Simulation summary

TbAuCd (space group P6̄2m, No. 189), pair: Au Cd by PET-OMat scaled to r²SCAN, in a cluster expansion on structures that the potential relaxed and DFT didn't (remark: or higher) → onset temperature of the fully disordered phase (DFT-scaled ML-potential cluster expansion) 4000 K